First-principles data

Crystal	Space group	Case	Theory	Remark	Result
tetragonal Cu2Hf2TiZn5	P4/mbm	-	DFT (r2SCAN)	-	energy above the ground-state hull 30 meV/atom; atomisation energy per atom 3.49 eV atom⁻¹; density of states at the Fermi level 0.34 per eV per atom; bare Sommerfeld coefficient 7.9 mJ/(mol K²); ρ 9.39 g/cm^3; formation energy per atom including spin-orbit coupling -0.233 eV atom⁻¹
monoclinic Ca2MoO6Sn	P21/c	-	DFT (r2SCAN)	-	constant-volume heat capacity at 50 K 23 J/(mol K); constant-volume heat capacity at 100 K 79 J/(mol K); constant-volume heat capacity at 200 K 159 J/(mol K); constant-volume heat capacity at 298 K 197 J/(mol K); constant-volume heat capacity at 600 K 234 J/(mol K); constant-volume heat capacity at 1000 K 244 J/(mol K)
orthorhombic BaFe2O4	Cmc21	-	r²SCAN+U	-	constant-volume heat capacity at 50 K 32.2 J/(mol K); constant-volume heat capacity at 100 K 70.7 J/(mol K); constant-volume heat capacity at 200 K 114.8 J/(mol K); constant-volume heat capacity at 298 K 138.6 J/(mol K); constant-volume heat capacity at 600 K 163.1 J/(mol K); constant-volume heat capacity at 1000 K 170.1 J/(mol K)
CaPtP	P63/mmc	-	DFT (r2SCAN)	-	minimum optical phonon frequency ω_min at the Γ point (imaginary modes negative) 58.15 cm⁻¹; directionally averaged linear coefficient of thermal expansion (CTE) at room temperature 10.74 10⁻⁶/K; mode-averaged Grüneisen parameter at room temperature 1.522; molar heat capacity at constant pressure and 300 K 71.40 J/(mol K); S(298.15 K) 103.74 J/(mol K)
amorphous (ZnO)0.727(GeO2)0.203(In2O3)0.07	-	-	r²SCAN+rVV10	a learned potential made the glass	vibrational contribution to the entropy at room temperature 2.71 k_B per atom; zero-point energy per atom 62.9 meV/atom
SrNbO3	Pnma	-	DFT (r2SCAN)	-	constant-volume heat capacity at 50 K 19.0 J/(mol K); constant-volume heat capacity at 100 K 46.5 J/(mol K); constant-volume heat capacity at 200 K 83.0 J/(mol K); constant-volume heat capacity at 298 K 100.5 J/(mol K); constant-volume heat capacity at 600 K 117.5 J/(mol K); constant-volume heat capacity at 1000 K 122.0 J/(mol K)
triclinic FeLi4N2	P-1	-	DFT (r2SCAN)	-	constant-volume heat capacity at 50 K 12.6 J/(mol K); constant-volume heat capacity at 100 K 44.8 J/(mol K); constant-volume heat capacity at 200 K 100.1 J/(mol K); constant-volume heat capacity at 298 K 130.2 J/(mol K); constant-volume heat capacity at 600 K 161.0 J/(mol K); constant-volume heat capacity at 1000 K 169.4 J/(mol K)
orthorhombic In5Ni3Zr2	Cmc21	-	DFT (r2SCAN)	-	energy above the ground-state hull 66 meV/atom; atomisation energy per atom 4.05 eV atom⁻¹; density of states at the Fermi level 0.42 per eV per atom; bare Sommerfeld coefficient 9.8 mJ/(mol K²); ρ 8.43 g/cm^3
trigonal Gd2O2Se	P-3m1	-	DFT (r2SCAN)	-	constant-volume heat capacity at 50 K 27.0 J/(mol K); constant-volume heat capacity at 100 K 61.5 J/(mol K); constant-volume heat capacity at 200 K 95.5 J/(mol K); constant-volume heat capacity at 298 K 109.0 J/(mol K); constant-volume heat capacity at 600 K 120.5 J/(mol K); constant-volume heat capacity at 1000 K 123.0 J/(mol K)
orthorhombic In6PdRh5	Cmmm	-	DFT (r2SCAN)	-	energy above the ground-state hull 11 meV/atom; atomisation energy per atom 4.32 eV atom⁻¹; density of states at the Fermi level 0.54 per eV per atom; bare Sommerfeld coefficient 15.4 mJ/(mol K²); ρ 10.91 g/cm^3
hexagonal BiSi3Zr5	P63/mcm	-	DFT (r2SCAN)	-	energy above the ground-state hull 254 meV/atom; atomisation energy per atom 5.57 eV atom⁻¹; density of states at the Fermi level 0.38 per eV per atom; bare Sommerfeld coefficient 8.10 mJ/(mol K²); ρ 6.93 g/cm^3; formation energy per atom including spin-orbit coupling -0.597 eV atom⁻¹
rhombohedral C3Nb4	R3m	-	DFT (r2SCAN)	-	energy above the ground-state hull 86 meV/atom; atomisation energy per atom 7.53 eV atom⁻¹; density of states at the Fermi level 0.36 per eV per atom; bare Sommerfeld coefficient 6.02 mJ/(mol K²); ρ 7.73 g/cm^3
cubic PdSnTe	P213	-	DFT (r2SCAN)	-	energy above the ground-state hull 30 meV/atom; atomisation energy per atom 3.63 eV atom⁻¹; density of states at the Fermi level 0.25 per eV per atom; bare Sommerfeld coefficient 1.80 mJ/(mol K²); ρ 8.26 g/cm^3; formation energy per atom including spin-orbit coupling -0.411 eV atom⁻¹
monoclinic CaH4O4P2	C2/c	-	r²SCAN+rVV10	-	constant-volume heat capacity at 50 K 36 J/(mol K); constant-volume heat capacity at 100 K 77 J/(mol K); constant-volume heat capacity at 200 K 118 J/(mol K); constant-volume heat capacity at 298 K 145 J/(mol K); constant-volume heat capacity at 600 K 202 J/(mol K); constant-volume heat capacity at 1000 K 236 J/(mol K)
rhombohedral Se2V	R3m	2D sheet, 1 layer	PBEsol+DMFT	-	γ 15.429 mJ/(mol K²)
tetragonal Ga3RhTi4	P4/mmm	-	DFT (r2SCAN)	-	energy above the ground-state hull 122 meV/atom; atomisation energy per atom 4.59 eV atom⁻¹; density of states at the Fermi level 0.82 per eV per atom; bare Sommerfeld coefficient 15.36 mJ/(mol K²); ρ 6.77 g/cm^3
orthorhombic In3La3Zn2	Cmcm	-	DFT (r2SCAN)	-	energy above the ground-state hull 32 meV/atom; atomisation energy per atom 3.32 eV atom⁻¹; density of states at the Fermi level 0.41 per eV per atom; bare Sommerfeld coefficient 7.76 mJ/(mol K²); ρ 6.82 g/cm^3
tetragonal B2Nb3	P4/mbm	-	DFT (r2SCAN)	-	constant-volume heat capacity at 50 K 7.5 J/(mol K); constant-volume heat capacity at 100 K 36.5 J/(mol K); constant-volume heat capacity at 200 K 77.5 J/(mol K); constant-volume heat capacity at 298 K 97.5 J/(mol K); constant-volume heat capacity at 600 K 116.5 J/(mol K); constant-volume heat capacity at 1000 K 121.5 J/(mol K)
vaterite BLuO3	C2/c	-	r²SCAN, harmonic, at constant volume	-	harmonic heat capacity at 298 K by r2SCAN 78.0 J/(mol K)
hexagonal Al3CoGe2Sc3	P-62m	-	PBEsol+DMFT	-	γ 7.524 mJ/(mol K²)
tetragonal Ga2ScY2	P4/mbm	-	DFT (r2SCAN)	-	energy above the ground-state hull 10 meV/atom; atomisation energy per atom 4.24 eV atom⁻¹; density of states at the Fermi level 0.67 per eV per atom; bare Sommerfeld coefficient 7.85 mJ/(mol K²); ρ 5.05 g/cm^3
rhombohedral CaI8Na3Tl3	R-3m	-	r²SCAN+rVV10	-	vibrational entropy at 50 K 216 J/(mol K); vibrational entropy at 100 K 422 J/(mol K); vibrational entropy at 200 K 663 J/(mol K); vibrational entropy at 298 K 808 J/(mol K); vibrational entropy at 600 K 1068 J/(mol K); vibrational entropy at 1000 K 1258 J/(mol K)
In5P3As2	Imm2	-	PET-OMAD-S (machine-learned potential)	-	minimum optical phonon frequency ω_min at the Γ point (imaginary modes negative) 47.01 cm⁻¹; directionally averaged linear coefficient of thermal expansion (CTE) at room temperature 4.058 10⁻⁶/K; mode-averaged Grüneisen parameter at room temperature 0.505; molar heat capacity at constant pressure and 300 K 231.4 J/(mol K); S(298.15 K) 352.8 J/(mol K)
orthorhombic ordered In0.2Ga0.8	Fmmm	-	DFT (r2SCAN)	-	energy above the ground-state hull 125 meV/atom; atomisation energy per atom 2.63 eV atom⁻¹; density of states at the Fermi level 0.35 per eV per atom; bare Sommerfeld coefficient 0.82 mJ/(mol K²); ρ 6.65 g/cm^3
tetragonal ScTiY	I4mm	on the lattice of YScZr	PBEsol+DMFT	-	γ 15.093 mJ/(mol K²)
half-Heusler LuNiSb	F-43m	-	DFT-PBEsol	-	minimum optical phonon frequency ω_min at the Γ point (imaginary modes negative) 161.4 cm⁻¹; directionally averaged linear coefficient of thermal expansion (CTE) at room temperature 10.26 10⁻⁶/K; mode-averaged Grüneisen parameter at room temperature 1.645; molar heat capacity at constant pressure and 300 K 72.66 J/(mol K); S(298.15 K) 107.04 J/(mol K)
triclinic AuCH5SBr3	P1	-	r²SCAN+rVV10	-	energy above the ground-state hull 0.0 meV/atom; atomisation energy per atom 3.02 eV atom⁻¹; density of states at the Fermi level 0.04 per eV per atom; bare Sommerfeld coefficient 1.2 mJ/(mol K²); ρ 4.42 g/cm^3; formation energy per atom including spin-orbit coupling -0.227 eV atom⁻¹
monoclinic BaIrSn	P21/c	-	DFT (r2SCAN)	-	energy above the ground-state hull 30 meV/atom; atomisation energy per atom 4.70 eV atom⁻¹; density of states at the Fermi level 0.50 per eV per atom; bare Sommerfeld coefficient 3.51 mJ/(mol K²); ρ 8.36 g/cm^3; formation energy per atom including spin-orbit coupling -0.541 eV atom⁻¹
amorphous Si84Zr16 oxynitride with 29% N	-	-	r²SCAN+rVV10	a learned potential made the glass	vibrational contribution to the entropy at room temperature 1.64 k_B per atom; zero-point energy per atom 101 meV/atom
cubic FePtTaTi	F-43m	-	PBEsol+DMFT	-	γ 39.820 mJ/(mol K²)
orthorhombic CeLa2Pt3Sn3	Amm2	-	DFT (r2SCAN)	-	energy above the ground-state hull 6 meV/atom; atomisation energy per atom 5.43 eV atom⁻¹; density of states at the Fermi level 0.27 per eV per atom; bare Sommerfeld coefficient 5.76 mJ/(mol K²); ρ 10.58 g/cm^3; formation energy per atom including spin-orbit coupling -1.125 eV atom⁻¹
cubic AsMo3	Pm-3n	on the lattice of Nb3As	PBEsol+DMFT	-	γ 8.428 mJ/(mol K²)